Calculated properties

[DFT (r2SCAN)] LaRh2In4 in Pnma, orthorhombic: NN Rh–In separation = 2.71 Å, NN La–In separation = 3.26 Å
[DFT (r2SCAN)] zinc hexafluorotitanate in R-3, rhombohedral: NN Ti–F separation = 1.87 Å, NN Zn–F separation = 2.01 Å
[DFT (r2SCAN)] Sc4Bi2AsSe in P2/m: NN Sc–As separation = 2.75 Å, NN Sc–Se separation = 2.80 Å, NN Sc–Bi separation = 2.94 Å
[DFT (r2SCAN)] Ba2CmIrO6 in Fm-3m, cubic: NN Ir–O separation = 1.97 Å, nearest-neighbour distance d(Cm–O) = 2.26 Å, NN Ba–O separation = 2.99 Å
[DFT (r2SCAN)] Fe4NiPt3 in C2/m: NN Fe–Ni separation = 2.58 Å, NN Fe–Pt separation = 2.58 Å
[r²SCAN+rVV10] Rb2BaPbSb2 in Pmc2_1, orthorhombic: NN Pb–Sb separation = 2.98 Å, NN Ba–Sb separation = 3.42 Å, NN Rb–Sb separation = 3.63 Å
[r²SCAN+rVV10] TeSe2 in Cmmm, orthorhombic: shortest Se–Se distance = 2.64 Å, NN Te–Se separation = 2.80 Å
[r²SCAN+rVV10] Sr6AsP2N in P2_1/c, monoclinic: NN Sr–N separation = 2.59 Å, NN Sr–As separation = 2.99 Å, NN Sr–P separation = 3.04 Å
[DFT (r2SCAN)] NaTl2GdF6 in I4/m, tetragonal: NN Gd–F separation = 2.22 Å, NN Na–F separation = 2.28 Å, NN Tl–F separation = 2.85 Å
[DFT (r2SCAN)] CaRh2Si in P6_3/mmc, hexagonal: NN Rh–Si separation = 2.36 Å, NN Ca–Rh separation = 3.03 Å, shortest Ca–Ca distance = 3.09 Å
[r²SCAN+rVV10] K4PuO4 in P-1, triclinic: NN Pu–O separation = 1.96 Å, NN K–O separation = 2.60 Å
[DFT (r2SCAN)] SrLa5F17 in P1, triclinic: NN La–F separation = 2.37 Å, NN Sr–F separation = 2.49 Å